Simulation summary

When Zr on the Ta site in monoclinic BiTaO4 [P2/c] is calculated with the study of a defect (r2SCAN, against HSE06's band edges), the defect formation enthalpy at mid-gap EF under the growth conditions most favourable to the defect is -0.41 eV.
We ran the study of a defect (r2SCAN, against HSE06's band edges) on interstitial Cl in cubic pyrochlore Y2Ge2O7 and found that its defect formation enthalpy at mid-gap EF under the growth conditions most favourable to the defect is 8.24 eV and its mid-gap formation enthalpy ΔHf of the Cl interstitial (Δμ_Cl = 0 relative to the element) is 7.04 eV.
When interstitial F in orthorhombic BeSiN2 [Pna2_1] is calculated with the study of a defect (r2SCAN, against HSE06's band edges), the defect formation enthalpy at mid-gap EF under the growth conditions most favourable to the defect is 6.06 eV and the mid-gap formation enthalpy ΔHf of the F interstitial (Δμ_F = 0 relative to the element) is 1.77 eV.
When interstitial H in double perovskite Cs2NaYBr6 is calculated with the study of a defect (r2SCAN+rVV10, against HSE06's band edges), the defect formation enthalpy at mid-gap EF under the growth conditions most favourable to the defect is 2.51 eV.
When Si on the P site in monoclinic Be2Ge2AsP3 [C2] is calculated with the study of a defect (r2SCAN, against HSE06's band edges), the defect formation enthalpy at mid-gap EF under the growth conditions most favourable to the defect is 1.54 eV.